Calculated properties

Task: estimate the r2SCAN+rVV10 with HSE06 band edges result for interstitial Cu in CuAsO4 [C2/m] (remark: further charges may be stable).
Answer: (+3/+2) charge transition level below the CBM 2.07 eV

Task: estimate the r2SCAN+rVV10 with HSE06 band edges result for an In antisite on the S site in strontium indium sulfide [Fddd, #70] (site 32h at 0.02 -0.0 0.66) (remark: further charges may be stable).
Answer: (+2/+1) charge transition level below the CBM 1.97 eV, (+1/0) charge transition level above the VBM 2.35 eV, (+1/0) charge transition level below the CBM 0.87 eV, (0/−1) charge transition level above the VBM 2.45 eV and (0/−1) charge transition level below the CBM 0.77 eV

Q: What does r2SCAN with HSE06 band edges give for a missing vanadium atom in Bi₆CaO₂₀V₄ [P1̄, #2] (site 2i at 0.06 0.27 0.76)?
A: The (+3/+2) charge transition level below the CBM is 3.53 eV, the (−1/−5) charge transition level above the VBM is 1.79 eV and the (−1/−5) charge transition level below the CBM is 2.19 eV.

Task: estimate the r2SCAN+rVV10 with HSE06 band edges result for a La substitutional on Ba in hexagonal antiperovskite Ba₃NSb [P6₃/mmc, #194] (remark: further charges may be stable).
Answer: (+1/0) charge transition level below the CBM 0.01 eV

Task: estimate the HSE result for a missing Zn atom in MgO₂Zn [P3m1, #156].
Answer: (+2/0) charge transition level below the CBM 3.13 eV, (0/−1) charge transition level above the VBM 0.96 eV, (0/−1) charge transition level below the CBM 2.57 eV, (−1/−2) charge transition level above the VBM 1.75 eV and (−1/−2) charge transition level below the CBM 1.78 eV

Task: estimate the DD-RSH-CAM result for interstitial Li in zinc-blende GaAs [F-43m].
Answer: (+1/0) charge transition level below the CBM 0.00 eV